rhombohedral DyKS2 [R-3m], sulfur monovacancy | r2SCAN+rVV10 with HSE06 band edges (remark: further charges may be stable) | emission FWHM at 300 K for hole capture in charge state +1: 0.49 eV
hexagonal indium(II) oxide [P63/mmc] | DFT (r2SCAN) | formation enthalpy: -1.45 eV atom⁻¹
rhombohedral F2HTl [R-3m] | DFT (LDA) | orientationally averaged electronic relative permittivity εr,∞: 2.440 | orientationally averaged refractive index in the long-wavelength limit: 1.562 | birefringence (ne − no): -0.036
orthorhombic AsCrS3 [Pnma] | r2SCAN+rVV10 | valence-band separation Ev1 − Ev2 within the VBM spin channel: 0.12 eV
MgGaO(BO3) [Pnma] | DFT (r2SCAN) | static εr: 9.6
orthorhombic AuBa4Si22 [Ama2] | DFT (r2SCAN) | partial DOS of Ba 5d states at EF per eV and Ba atom: 0.73 | partial DOS of Au 5d states at EF per eV and Au atom: 0.055 | partial DOS of Si 3p states at EF per eV and Si atom: 0.32
monoclinic AcKS4Ti [P21/m] | r2SCAN + spin-orbit coupling | magnitude of the valence-band spin splitting: 0.00 meV | spin-splitting coefficient αVB: 0.00 eV Å | SOC-induced conduction-band spin splitting: 0.00 meV | spin-splitting parameter α of the conduction band: 0.00 eV Å
MgZnSeS [P3m1] | hybrid DFT (HSE06) | computed direct gap Eg^dir: 3.09 eV
hexagonal GaN3Y4 [P63/mmc], neutral interstitial nitrogen, vs. pure elements, 48 atoms/cell | mBEEF (remark: doubtful: it includes the strain energy of another functional's geometry) | formation enthalpy: 0.08 eV
monoclinic F6H6O2Zr [C2/c] | r2SCAN and r2SCAN+rVV10 | ε∞: 2.25 | ionic part of the relative permittivity: 5.38 | refractive index n: 1.50 | optical birefringence: 0.051 | sub-bandgap reflectance: 0.040 | optical polarizability: 9.48 Å³ per formula unit
monoclinic BiSb3Se6(100) slab [P21/m] | r2SCAN+rVV10 | surface energy per unit area: 0.22 J/m²
tetragonal Ag2O4Zn [I41/a], p-type conduction | r2SCAN + spin-orbit coupling (remark: The undoped crystal's own electrons and holes change the coefficient by 10 μV/K or more up to 10¹⁹ per cm³ at 900 K, and the second set's often at heavier doping and lower temperature too. Those values, of which some even have their sign reversed, hang on the gap, and on giving electrons and holes the same relaxation time. r2SCAN usually makes a gap too narrow. HSE06 gives these bands a gap of 2.18 eV) | S at carrier concentration 1e+18 cm⁻³ and T = 900 K: -1 μV K⁻¹ | S at carrier concentration 1e+19 cm⁻³ and T = 900 K: 484 μV K⁻¹ | S at carrier concentration 1e+20 cm⁻³ and T = 900 K: 428 μV K⁻¹ | S at carrier concentration 1e+21 cm⁻³ and T = 900 K: 231 μV K⁻¹